With r2SCAN meta-GGA, we obtain for orthorhombic Na<sub>11</sub>Te<sub>4</sub>F<sub>3</sub> (space group Imm2, orthorhombic) a unit cell volume of 880.2 Å³ and a number of atoms in the cell of 36.